Computed values

PET-OMat-S (machine-learned potential) run on Mg1 Pd2 Pt1 [P4/mmm, No. 123] finished: cell volume (Z = 1) = 62.29 Å³
DFT-PBEsol run on Mo1 Si2 Ti2 [P4/mbm, No. 127] finished: unit cell volume = 144.7 Å³, number of formula units Z = 2, volume per atom = 14.47 Å³
PBE0 run on Al1 Ge1 O28 Si7 Y7 [P1, No. 1] finished: conventional cell volume = 554.4 Å³, number of formula units Z = 1, volume per atom = 12.60 Å³
r2SCAN+rVV10 run on I2 Ni1 Se6 [P-1, No. 2] finished: unit-cell volume = 249.6 Å³, number of atoms in the cell = 9